Simulation summary

1. Sr5Mg2Sb5F (Cmcm, orthorhombic): r2SCAN+rVV10 cell volume per atom 30 A^3/atom
2. Rb2NaInF6 (Fm-3m, cubic): WC cell volume per atom 17 A^3/atom